DFT results

## Bi2Ge2S5 (space group P-3m1)
r2SCAN+rVV10 results
barrier to sliding: 1.79 meV/Å²

## ordered W0.5Mo0.5Se2 (space group Ama2)
r2SCAN+rVV10 results
barrier to sliding: 0.25 meV/Å²
barrier to sliding, at the harder gap if there are two: 0.25 meV/Å²